First-principles data

- CrO6W in P4/nmm, #129: PBEsol cell volume 222.0 Å³, number of atoms in the cell 16
- ILi in P63mc, #186: MS2 unit cell volume 130.2 Å³, number of formula units Z 2
- PSSe2Zn in P-1, #2: MACE-MPA-0+D3(BJ) (machine-learned potential) volume of the conventional unit cell 215.6 Å³, number of formula units Z 2
- β-Mg2Si: rev-vdW-DF2 conventional cell volume (Z = 4) 255.2 Å³
- Au4InSb in F-43m, #216: PBEsol unit cell volume 478.5 Å³, number of atoms in the cell 24
- MoWZr in I4mm, #107: r2SCAN cell volume (Z = 2) 105.9 Å³, volume per atom 17.66 Å³
- Hf4AlGeB2 in Amm2: PET-OMat-S (machine-learned potential) volume of the conventional unit cell 280.7 Å³, number of formula units Z 2, volume per atom 17.54 Å³
- CGeNi in F-43m, #216: BLYP unit cell volume (12 atoms) 156.6 Å³